Calculated properties

Calculations on SrIn5Ga2 (Immm, No. 71) with r2SCAN yield a reflectance at a wavelength of 450 nm of 77 %, a reflectance at a wavelength of 550 nm of 76 %, a reflectance at a wavelength of 633 nm of 74 % and a reflectance at a wavelength of 650 nm of 73 %. Calculations on Ta5VPdAu (Pm, No. 6) (superlattice, 2/2 stacking) with r2SCAN yield a volume of 17 A^3/atom. With r2SCAN, we obtain for the (110) surface of Lu2Sn2O7 (Fd-3m) a γ_surf of 2.0 J m-2. With r2SCAN, we obtain for Sc2Ni3Si5 (Ibam) an absorption cross section per particle volume (C_abs/V) for a small sphere immersed in water, 400 to 700 nm of 13 μm²/μm³ and an absorption cross section per particle volume (C_abs/V) for a small sphere immersed in water, 700 to 1350 nm of 5.3 μm²/μm³. With r2SCAN+rVV10, we obtain for Cd8Te7Se(210) (F-43m, No. 216) (terminated by half a plane of Te, with Cd beneath, from the bulk band edges) an E_vac − E_CBM of 5.0 eV. With r2SCAN+U, we obtain for zinc-blende CoO (F-43m) a K/G of 3.88, a compressional wave velocity of 6.06 km s⁻¹, a shear sound velocity of 2.66 km s⁻¹, a vm of 3.00 km s⁻¹, a T_Debye of 391 K and a minimum lattice thermal conductivity κ_min of 1.2 W m⁻¹ K⁻¹. Experimentally, CoO (Fm-3m) has a transverse speed of sound of 3.32 km/s (293 K). Experimentally, CoO (rock salt, Fm-3m) has a longitudinal speed of sound of 6.612 km/s (single crystal, 300 K, Hill average from single-crystal constants, resonance) and a Debye temperature of 524 K (single crystal, 300 K, from elastic constants, resonance). Calculations on TaMnIrAl (F-43m, No. 216) (-0.75% [111] uniaxial strain) with LDA yield a volume of 14 A^3/atom. With r2SCAN, we obtain for Ca2RhPd (P4/mmm, No. 123) an ε1 at 633 nm of -9.5 and an imaginary part of the dielectric function at 633 nm of 11.